DFT results

IrPd3Al4 (space group R3) by r²SCAN => plasma energy ħω_p 4.18 eV, root-mean-square Fermi velocity 4.94 ×10⁵ m/s, ρ·λ 14.6 ×10⁻¹⁶ Ω m², lowest plasma frequency ωp 3.75 eV, largest intraband plasma frequency 4.93 eV, resistivity × MFP along the best axis 11.1 ×10⁻¹⁶ Ω m²
LaAg6Ga2 (space group P4/mmm) by r²SCAN => mass per unit volume 8.79 g/cm³, decomposition energy ΔEd (compound minus competing phases) 37 meV/atom, crystal binding energy relative to isolated atoms 3.22 eV per atom, total DOS at the Fermi energy 0.40 per eV per atom
ordered Mg0.75Cd0.25S (space group P-4m2) by HSE06 => mass per unit volume 2.785 g/cm³, mean nearest-neighbour (NN) spacing 2.465 Å, lattice parameter along the a axis 4.050 Å, unit cell dimension c 11.40 Å, average distance from the S site to its 4 nearest neighbors 2.476 Å
Y2Ti2SiO9 (space group C2/m) by r²SCAN => Si–O nearest-neighbor distance 1.58 Å, Ti–O nearest-neighbor distance 1.87 Å, Y–O nearest-neighbor distance 2.09 Å
ZnSe(001) with a Mo2C overlayer by r²SCAN => interface energy 1.82 J/m²
InB4O7 (space group Pmn21) by r²SCAN => K/G 1.22, longitudinal sound velocity vL 8.24 km s⁻¹, sound velocity vT (shear mode) 5.16 km s⁻¹, average sound velocity 5.68 km s⁻¹, T_Debye 832 K, glass limit of κ_lat 2.5 W/mK
Ba2FeNbO6 (space group P4/mmm), started as Cm by r²SCAN => density of states within about 0.2 eV of the Fermi energy 0.148 states/eV per atom, spin polarisation of the electronic states near the Fermi level -55.34 %, maximum local spin moment 4.001 μ_B, relative energy vs. the P4/mmm polymorph 0.00 meV/atom
CrB-type VB (space group Cmcm) by r²SCAN => abs. cross section per particle volume (small sphere in water, 400–700 nm) 13 μm²/μm³, abs. cross section per particle volume (small sphere in water, 700–1350 nm) 4.5 μm²/μm³
KWO2F3 (space group Imma) by r²SCAN => hole effective mass along [100] 1.3 mₑ
Pb2InNpCl8 (space group P2/m) by r2SCAN+U => ΔE_hull 67 meV/atom, mass per unit volume 4.36 g/cm³
fluorite-type PtGa2 (space group Fm-3m), (100) surface, ending in half a plane of Pt over 2 Ga by r²SCAN => half the trace of the surface stress tensor (tensile positive) 0.7 N/m
C6H12S2 (space group P-1), at 0.5 gigapascals by HSE06+D3 => cell volume per atom 9.7 A^3/atom
ordered Hf0.875Zr0.125O2 (space group P-1), substitutional nitrogen impurity at the oxygen site, 2i site at (0.39, 0.85, 0.98) by r2SCAN with HSE06 band edges (remark: further charges may be stable) => number of unpaired electrons in the +3 charge state 0.00, number of unpaired electrons in the +2 charge state 1, number of unpaired electrons in the +1 charge state 0.00, number of unpaired electrons in the 0 charge state 1, number of unpaired electrons in the -1 charge state 0.00
Sc3CF3 (space group R-3) by r2SCAN+rVV10 => imaginary part of the interband dielectric function at 3 eV 3.9, imaginary part of the interband dielectric function at 5 eV 4.4
Na2CeCdO4 (space group P2/m) by r²SCAN (remark: without LO-TO splitting) => highest-frequency Γ mode without LO–TO splitting 518 1/cm
Co2Pt (space group P-3m1), (0001) in-plane biaxial strain of +2%, no out-of-plane cell relaxation by r²SCAN => net spin moment 1.39 μ_B/atom
Fr2TlPdF6 (space group Fm-3m) by r²SCAN => Pd–F nearest-neighbor distance 2.05 Å, Tl–F nearest-neighbor distance 2.62 Å, Fr–F nearest-neighbor distance 3.32 Å
KTl2In3Cl6 (space group C2/m) by r2SCAN+rVV10 => effective hole mass 7° away from the [10−1] direction 0.54 mₑ, effective hole mass 7° away from the [101] direction 0.88 mₑ, hole effective mass along b 2.0 mₑ
YGa3 (space group P63/mmc) by r²SCAN => shear elastic modulus 47 GPa, Young's modulus 117 GPa
Ca6InGaO2 (space group Fm-3m), at 4 gigapascals by GGA-PBEsol => wavenumber of the lowest-lying optical phonon at the Brillouin zone centre (negative if imaginary) 37.15 1/cm
Ba2Ca2BiTe2Br (space group I4/mmm) by r²SCAN (remark: doubtful) => CBM effective mass 0.38 mₑ
Ga2Al4InP7 (space group Cm) by HSE06 => formation enthalpy -0.61 eV per atom
AcB12H12 (space group P31c) by HSE06 => theoretical band gap in one spin channel 6.73 eV
Fe3GaSi2 (space group P6/mmm) by PBEsol+SOC => net spin moment 0.00 μ_B/atom